K3RbS2 (P-4m2, No. 115) was studied in HSE06 hybrid DFT, where its formation energy equals -1.11 eV/atom.

IrRuSnTi (I-4m2, No. 119) was studied in SevenNet-0 (machine-learned potential) (remark: doubtful: it relaxed to a cell whose proportions differ from the given one's by over 8%; without LO-TO splitting), where its top zone-centre optical mode equals 171 1/cm.

Within r2SCAN meta-GGA, the (001) surface of ScHfSb (P4/nmm) is found to have a work function Φ of 2.84 eV.

AgI4MnNa (I-4, No. 82) was studied in r2SCAN+U+rVV10, where its ΔE_hull equals 67 meV per atom, its density ρ equals 4.29 g cm⁻³ and its ΔHf (incl. SOC) equals -0.778 eV/atom.

Within r2SCAN meta-GGA, Au11CaGa (C2/m, No. 12) is found to have a formation energy of -0.23 eV/atom.

Within r2SCAN meta-GGA, SnGe6C (P3m1) (+2.25% uniaxial strain along [0001], other dimensions held) (remark: without LO-TO splitting) is found to have a top zone-centre optical mode of 570 1/cm.

Within r2SCAN meta-GGA, B4Co4Gd (P42/nmc, No. 137) is found to have a Co quadrupolar coupling constant CQ (absolute value) of 24.4 MHz, a frequency of the uppermost Co NQR line of 5.20 MHz, an EFG tensor eigenvalue Vzz for B of -0.48 ×10²¹ V/m², a B-site field-gradient asymmetry parameter of 0.36, a B quadrupolar coupling constant CQ (absolute value) of 0.468 MHz and a frequency of the uppermost B NQR line of 0.239 MHz.

Ru2Ga (I4/mmm) was studied in r2SCAN meta-GGA, where its Ru 4d partial density of states at the Fermi level per eV per Ru atom equals 0.87, its Ga 4s partial density of states at the Fermi level per eV per Ga atom equals 0.017 and its Ga 4p partial density of states at the Fermi level per eV per Ga atom equals 0.092.